Simulation summary

Calculations on K2BiSbO6 [R3] with GGA-PBE yield a conventional cell volume (hexagonal axes, Z = 3) of 512.0 Å³ and a volume per atom of 17.07 Å³.

Calculations on thiospinel MgCr2S4 with HSE yield a conventional cell volume (Z = 8) of 1052 Å³.

Calculations on BaSrCaRuO6 [I-4] with GGA-PBEsol yield a conventional cell volume of 275.7 Å³ and a number of atoms in the cell of 20.

Calculations on hexagonal WReS4 [P-6m2] with rev-vdW-DF2 yield a conventional cell volume of 107.0 Å³ and a number of formula units Z of 1.

Calculations on Ca2ZrO4 [I4/mmm] with MS1 yield a conventional cell volume of 204.4 Å³, a number of atoms in the cell of 14 and a volume per atom of 14.60 Å³.

Calculations on orthorhombic BaICl [Pnma] with r²SCAN+rVV10 yield a conventional cell volume of 411.5 Å³ and a number of atoms in the cell of 12.

Calculations on Hg2CuTi-type Ti2CoSi with GGA-PBE yield a conventional cell volume (Z = 4) of 218.3 Å³.

With GGA-PBEsol, we obtain for orthorhombic Zr2TiCrN4 [Imma] a conventional cell volume of 329.5 Å³, a number of atoms in the cell of 32 and a volume per atom of 10.30 Å³.